{"compound": "BaLa3", "space_group": "P4/mmm", "method": "r2SCAN", "ρλ along the worst axis [×10⁻¹⁶ Ω m²]": 39.5}